DFT results

1. amorphous Ta58Nb28Hf14 oxide: r2SCAN+rVV10 (remark: a learned potential made the glass) Cahill–Pohl κ_min at 300 K 0.76 W/m·K, Cahill–Pohl κ_min(T → ∞) 0.81 W/m·K, longitudinal wave velocity 3.97 km s⁻¹, shear wave velocity 2.28 km s⁻¹
2. KScGe2O6 in C2/c, #15: r2SCAN with spin–orbit coupling spin-splitting energy ΔE (VB) 0.00 meV, valence-band spin-splitting coefficient α 0.00 eV Å, conduction-band spin splitting 0.00 meV, coefficient α of the linear-in-k spin splitting in the conduction band 0.00 eV Å
3. CaRu2GeN in Cmcm, #63: r2SCAN incompressibility 158 GPa
4. V6MoMn5 in Immm, #71: r2SCAN atomic volume 13 Å3/atom
5. Cu3Ta2O8 in P-1: SevenNet-0 (machine-learned potential) (remark: not the ground state) θ_D^el 325.1 K
6. La2Co15Al2 in R-3m, #166: r2SCAN n(Al 3p) per atom summed over filled states 2.5, occupied Al 3p band center relative to the Fermi level -4.36 eV
7. BeZnSi2P4 in I-4, #82: r2SCAN+rVV10 G 67 GPa, elastic modulus 164 GPa
8. Mg6SeS5 in C2/m: r2SCAN mean on-site interatomic force constant (IFC) for Mg 75 N/m, mean on-site interatomic force constant (IFC) for Se 115 N/m, mean on-site interatomic force constant (IFC) for S 104 N/m
9. Cs2KNbTe4 in I-42m, #121: HSE06 calculated min. direct gap 1.81 eV, calculated energy gap including spin-orbit interaction 1.65 eV, calculated E_g^dir (with SOC) 1.65 eV
10. LaGa3(BO3)4 in R32, #155, conduction-band electrons: r2SCAN with spin–orbit coupling Seebeck coefficient at 900 K and a carrier concentration of 1e+18 cm⁻³ -762 μV K⁻¹, Seebeck coefficient at 900 K and a carrier concentration of 1e+19 cm⁻³ -564 μV K⁻¹, Seebeck coefficient at 900 K and a carrier concentration of 1e+20 cm⁻³ -366 μV K⁻¹, Seebeck coefficient at 900 K and a carrier concentration of 1e+21 cm⁻³ -170 μV K⁻¹
11. CrTi2HfN4 in R3m, #160, pressurized to 4 GPa: PBEsol density of states N(E) averaged over approximately E_F ± 0.2 eV 0.325 states/eV per atom, spin polarisation near the Fermi level -22.09 %, max. atomic spin moment m_s 2.074 Bohr magnetons
12. K2BiHCl6 in P1: r2SCAN+rVV10 n(K 3p) per atom summed over filled states 6.0, VBM-referenced center of mass of the occupied K 3p partial DOS -11.42 eV, n(Bi 6s) per atom summed over filled states 2.0, VBM-referenced center of mass of the occupied Bi 6s partial DOS -8.71 eV, n(Bi 6p) per atom summed over filled states 1.8, n(H 1s) per atom summed over filled states 0.5
13. yttrium oxide fluoride in Fddd, #70: r2SCAN with spin–orbit coupling spin-splitting energy ΔE (VB) 0.00 meV, valence-band spin-splitting coefficient α 0.00 eV Å, conduction-band spin splitting 0.00 meV, coefficient α of the linear-in-k spin splitting in the conduction band 0.00 eV Å
14. Hf2GaN in P6_3/mmc, #194, uniaxial strain ∥ [1-100]: +1.5%: HISS total energy per atom referenced to zero strain 2.956 meV atom⁻¹, uniaxial stress (+ tensile, − compressive) 4.088 GPa
15. A15 V3Pt in Pm-3n, #223: r2SCAN (remark: metallic, and in good metals electrons carry most of the heat) Pugh's ratio B/G 1.88, longitudinal elastic wave velocity (v_l) 5.88 km s⁻¹, transverse sound velocity 3.28 km s⁻¹, average sound velocity 3.65 km s⁻¹, θ_Debye 453 K, minimum phonon thermal conductivity 1.2 W/m·K
16. zirconia (100) (polar orthorhombic hafnia structure) with a bismuth (0001) overlayer: r2SCAN+rVV10 with HSE06 band edges electron barrier height 1.65 eV
17. RbKNaCl3 in P2_1/m, #11: r2SCAN+rVV10 average QTAIM charge of Rb 0.86 e, average QTAIM charge of K 0.85 e, average QTAIM charge of Na 0.88 e, average QTAIM charge of Cl -0.86 e
18. C13H14Cl2CoN2 in Imm2: r2SCAN+rVV10 and HSE06 highest polar longitudinal optical phonon frequency 3451 1/cm
19. TaNbFe4Pt2 in P4/mmm, #123, (1,1) superlattice: r2SCAN+SOC density of states N(E) averaged over approximately E_F ± 0.4 eV 0.551 states/eV per atom, max. atomic spin moment m_s 2.038 Bohr magnetons, magnitude of the largest atomic orbital magnetic moment 0.045 Bohr magnetons
20. YPd3Cu8 in P3m1, #156: r2SCAN small-sphere absorption in water over the 400–700 nm range 17 μm²/μm³, small-sphere absorption in water over the 700–1350 nm range 5.0 μm²/μm³
21. Ru2PdGa3(010) surface in Cmmm, #65, outermost layer Ga, subsurface Ru: r2SCAN E_vac − E_F 4.7 eV
22. calcium amidoborane in C2, #5: r2SCAN+rVV10 (remark: without LO-TO splitting) maximum zone-center phonon frequency (no LO-TO splitting) 3527 1/cm
23. palladium(II) sulfite in P2_1/m, #11, holes: r2SCAN with spin–orbit coupling (remark: The undoped crystal's own electrons and holes change the coefficient by 10 μV/K or more up to 10¹⁹ per cm³ at 900 K, and the second set's often at heavier doping and lower temperature too. Those values hang on the gap, and on giving electrons and holes the same relaxation time. r2SCAN usually makes a gap too narrow. HSE06 gives these bands a gap of 2.38 eV) Seebeck coefficient at 900 K and a carrier concentration of 1e+18 cm⁻³ 44 μV K⁻¹, Seebeck coefficient at 900 K and a carrier concentration of 1e+19 cm⁻³ 568 μV K⁻¹, Seebeck coefficient at 900 K and a carrier concentration of 1e+20 cm⁻³ 389 μV K⁻¹, Seebeck coefficient at 900 K and a carrier concentration of 1e+21 cm⁻³ 200 μV K⁻¹
24. TiAuIn2 in P4/mmm, #123: HISS atomic volume 19 Å3/atom